Computed values

We ran MACE-MPA-0+D3(BJ) (machine-learned potential) on In₂GaP₂As [Imm2, #44] and found that its unit cell volume is 298.2 Å³, its number of formula units Z is 2 and its volume per atom is 24.85 Å³.
When SrSnB₁₂ [Fm-3m, #225] is calculated with DFT (r2SCAN), the unit-cell volume (56 atoms) is 589.1 Å³.
We ran TM on A15 Mo₃Sn [Pm-3n, #223] and found that its unit cell volume (8 atoms) is 131.5 Å³.
We ran vdW-DF-C09 on W₄TaN₅ [P-6m2, #187] and found that its unit-cell volume is 103.1 Å³, its number of atoms in the cell is 10 and its volume per atom is 10.31 Å³.
We ran DFT (PBEsol) on SnGe [F-43m, #216] and found that its volume of the conventional unit cell is 228.8 Å³, its number of formula units Z is 4 and its volume per atom is 28.60 Å³.
When Ru₂AsP₃ [Pm, #6] is calculated with DFT (r2SCAN), the unit cell volume is 90.84 Å³ and the number of formula units Z is 1.
When SrMn3GaAl7Te16 [P1] is calculated with hybrid DFT (HSE06), the cell volume is 929.3 Å³ and the number of atoms in the cell is 28.
We ran vdW-DF2 on CsScS₂ [R-3m, #166] and found that its cell volume V (hexagonal axes) is 331.6 Å³ and its number of formula units Z is 3.
When PbSnSe₂ [R3m, #160] is calculated with rVV10, the unit cell volume (hexagonal axes, Z = 3) is 363.4 Å³ and the volume per atom is 30.29 Å³.
When Ge₂ZrTiO₈ [P2/m, #10] is calculated with DFT (PBEsol), the unit cell volume is 126.4 Å³, the number of formula units Z is 1 and the volume per atom is 10.53 Å³.
When Nb3Rh4Cu [Pmma] is calculated with DFT (r2SCAN), the cell volume (16 atoms) is 238.7 Å³.
We ran DFT (PBE) on Ge3P4 [P63/m] and found that its unit cell volume is 341.4 Å³, its number of formula units Z is 2 and its volume per atom is 24.39 Å³.
When CaMgZn2Al [I-4m2] is calculated with DFT (r2SCAN) (remark: doubtful: two programs disagree under PBEsol), the cell volume (Z = 2) is 205.9 Å³.
We ran DFT (r2SCAN) on ordered BaHf₀.₅Zr₀.₅O₃ [P4/mmm, #123] and found that its unit cell volume is 147.2 Å³ and its number of atoms in the cell is 10.
When γ-molybdenum monocarbide is calculated with DFT (r2SCAN), the volume of the unit cell is 20.78 Å³ and the number of atoms in the cell is 2.
We ran DFT (PBE) on LuNiSi3 [Cmmm] and found that its unit cell volume is 317.8 Å³, its number of formula units Z is 4 and its volume per atom is 15.89 Å³.
We ran DFT (r2SCAN) on CrBe₈Sn₄Si₃P₁₆ [I-4, #82] and found that its unit cell volume (Z = 2) is 1172 Å³.
When Zn₃ZrS₅ [Pnma, #62] is calculated with r2SCAN+rVV10, the volume of the conventional unit cell is 1459 Å³ and the number of formula units Z is 8.
When WTa3Si2Ge2 [Pm] is calculated with DFT (PBEsol), the volume of the unit cell is 126.7 Å³, the number of formula units Z is 1 and the volume per atom is 15.83 Å³.
We ran DFT (r2SCAN) on Cd2HgZnS4 [P3m1] and found that its volume of the unit cell is 192.8 Å³, its number of atoms in the cell is 8 and its volume per atom is 24.10 Å³.
When Hg2Mg5S4Se3 [R3m] is calculated with DFT (PBEsol), the conventional cell volume (hexagonal axes) is 1045 Å³ and the number of formula units Z is 3.
When GeAlAsSe [P4/mmm, #123] is calculated with DFT (PBE), the conventional cell volume is 81.14 Å³ and the number of formula units Z is 1.
When Sr₂MgAu₃Al₄ [P-4m2, #115] is calculated with DFT (r2SCAN), the unit-cell volume (Z = 1) is 217.7 Å³.
When CaMgAl [Imma, #74] is calculated with r2SCAN+rVV10, the volume of the unit cell (12 atoms) is 289.7 Å³.